1. TlRuCl6 (C2/c): r2SCAN+rVV10 electron effective mass m* 2.90 m_e
2. Ni2SbO3 (P-1): r2SCAN+U electron effective mass m* 0.74 m_e
3. Rb4AlGa3Si2Ge2 (Imm2): HSE (remark: doubtful) electron effective mass m* 0.25 m_e
4. SrGd2Co2O7 (P21): r2SCAN+U electron effective mass m* 12.00 m_e
5. BaCdAsF (P4/nmm), +1.5% uniaxial strain along [001], other dimensions held: HSE electron effective mass m* 0.25 m_e
6. Ba3SiS (Imma): SG4 electron effective mass m* 0.48 m_e
7. Mg30NiVO32 (P4/mmm): r2SCAN+U electron effective mass m* 11.00 m_e
8. anatase TiO2 (I41/amd): optB88-vdW electron effective mass m* 0.59 m_e [lab value: electron mass 1 m_e (anatase, approximate)]
9. C14H12ClNO (Pc): r2SCAN+rVV10 electron effective mass m* 9.80 m_e
10. CuFeAlO4 (P21): r2SCAN+U electron effective mass m* 6.90 m_e
11. vanadium(IV) oxide(B) (C2/m): HSE electron effective mass m* 1.60 m_e
12. HoMo2SbO9 (C2/c): r²SCAN electron effective mass m* 2.70 m_e
13. Cs3TlHg2Br8 (P-3m1): r2SCAN+rVV10 electron effective mass m* 0.52 m_e
14. RbLiLa2O4 (Cmcm): r²SCAN electron effective mass m* 1.00 m_e
15. NASICON NTP: r²SCAN electron effective mass m* 15.00 m_e
16. MgSn2ZnO4 (Pmm2): HLE16 electron effective mass m* 0.55 m_e
17. Ga3Sc2In2N7 (I4/mmm): GGA-PBEsol electron effective mass m* 0.31 m_e
18. Pb3SnTi2O9 (Pm): GGA-PBEsol (remark: doubtful) electron effective mass m* 3.22 m_e
19. RbAgCrO4 (P31c): r²SCAN electron effective mass m* 17.00 m_e
20. C20H18Cr (P21/c): r2SCAN+rVV10 electron effective mass m* 50.00 m_e
21. Fr2TlAlCl6 (Fm-3m): r2SCAN+rVV10 electron effective mass m* 0.47 m_e
22. Ba2As2O7 (barium pyroarsenate) (P-1): r²SCAN electron effective mass m* 0.52 m_e
23. C18H16 (P21/c): r2SCAN+rVV10 electron effective mass m* 2.10 m_e
24. KBaYSi2O7 (P21/c): r²SCAN electron effective mass m* 0.52 m_e
25. OsOF3 (P212121): r²SCAN electron effective mass m* 7.00 m_e
26. CI3F (Pnma), at 6 GPa: LDA (remark: doubtful) electron effective mass m* 1.15 m_e
27. Li2VPN4 (I-4): r²SCAN electron effective mass m* 1.30 m_e
28. K2TeOF4 (Cmcm): r²SCAN electron effective mass m* 1.90 m_e
29. Na2Al2O(BO3)2 (P-31c): r²SCAN electron effective mass m* 0.54 m_e
30. C4H4Br4O4Pb3 (Pbcn): r2SCAN+rVV10 electron effective mass m* 1.60 m_e
31. CO2 (carbon dioxide) (P42/mnm), at 1.5 gigapascals: optB88-vdW electron effective mass m* 0.82 m_e
32. VP2O4Cl7 (P-1): r2SCAN+rVV10 electron effective mass m* 12.00 m_e